Crystal & Symmetry & Functional & Remark & Result \\
\hline
PrB4 (praseodymium tetraboride) & No. 127 & r²SCAN & 4f levels left out & calculated E_g 0.00 eV \\
Al2TeSe2 & No. 109 & r²SCAN+rVV10 & - & B/G 1.40; speed of sound (longitudinal) 3.72 km/s; transverse wave speed c_T 2.25 km/s; mean sound velocity v_m 2.48 km/s; T_Debye 243 K; amorphous limit of the lattice thermal conductivity 0.49 W/(m·K) \\
Mg2CdS2Se & No. 160 & r²SCAN & - & calculated E_g 2.14 eV \\
La2CaSiN & No. 123 & r²SCAN & - & density of electronic states at ε_F 0.43 per eV per atom \\